Computed values

* In4AsSe in P-3m1: r2SCAN+rVV10 volume per atom 25.6 A^3/atom